Simulation summary

Calculations on the (010) surface of Gd2Ti2O7 (No. 12) (Gd termination above 2 O, from the bulk band edges) with HSE06 hybrid DFT yield a surface EA of 0.78 eV. Calculations on Ca2Ge2Sb (No. 127) with r2SCAN+rVV10 yield an interband part of Im ε(ω) at a photon energy of 3 eV of 9.2 and an interband part of Im ε(ω) at a photon energy of 5 eV of 6.4.